formula, space group, theory, remark, net moment per formula unit [μB]
tetragonal Sc2Ba3S6, "I4/mmm, #139", r2SCAN meta-GGA, -, 0.00
trigonal Ni2Pt7, "P-31m, #162", DFT (PBEsol), other calculations of this phase find no net moment, 3.23
monoclinic AgLi, "C2/m, #12", r2SCAN meta-GGA, -, 0.00
Fr2CdSnPo4, C2/c, r2SCAN+rVV10, -, 0.00
tetragonal CrPbCs2Cl6, "P4/mnc, #128", r2SCAN+U+rVV10, -, 0.00
SrCoRh, P4/nmm, r2SCAN meta-GGA, -, 0.00
cubic SnFe2, "Fd-3m, #227", DFT (PBE), -, 4.3
Cr3Co, Pm-3n, HSEsol, -, 2.93
tetragonal PdSr4Ba3, "I4/m, #87", r2SCAN meta-GGA, -, 0.18
CoAu3, R-3m, OFR2, another spin order may be lower, 1.96
tetragonal U2SbN2, "I4/mmm, #139", HISS, -, 3.16
orthorhombic SnHfIn2Cu2O8, "Imm2, #44", DFT-LDA, -, 0.20
LuCr4Ge2, P42/mnm, DFT (PBE), -, 0.00
monoclinic IrCa2Si2, "C2/c, #15", r2SCAN meta-GGA, -, 0.00
MoAu6Zn, P4/mmm, DFT (PBEsol), another spin order may be lower, 2.64
hexagonal PbRhZr, "P-62m, #189", r2SCAN+rVV10, -, 0.00
tetragonal Zr2SiAsTe2, "P-4m2, #115", r2SCAN+rVV10, -, 0.00
hexagonal InNi3, "P63/mmc, #194", r2SCAN meta-GGA, other calculations of this phase find no net moment, 0.85
monoclinic In2Co3O8, "C2/m, #12", DFT-LDA, doubtful: the smearing may have much effect on the result, 1.08
cubic Zr3YN4, "Pm-3m, #221", r2SCAN meta-GGA, -, 0.00
tetragonal Pd2CeGeSi, "I4mm, #107", r2SCAN meta-GGA, -, 0.00
double perovskite TaScBa2O6, -, r2SCAN meta-GGA, -, 0.00
CsCl-type AuTi, -, DFT (PBEsol), another spin order may be lower, 0.72
Cu5Sc5O13, P1, r2SCAN meta-GGA, -, 0.00
tetragonal Ni2NdGe2, "I4/mmm, #139", DFT (PBEsol), other calculations of this phase find no net moment, 3.53
Mo3Sb2O12, P21/c, HSE06 hybrid DFT, -, 0.00
M'-yttrium tantalate, "P2/c, #13", r2SCAN meta-GGA, -, 0.00
rhombohedral NiCu3S8, "R-3, #148", r2SCAN meta-GGA, -, 1.20
orthorhombic PdK2S2, "Immm, #71", HSE06+D3, -, 0.00
monoclinic Ru2CoS6, "P21/c, #14", r2SCAN+rVV10, -, 1.00
MnFe3Co4P4, Pm, DFT (PBE), another spin order may be lower, 8.92
Mn4OF6, P42/nmc, r2SCAN+U, -, 0.00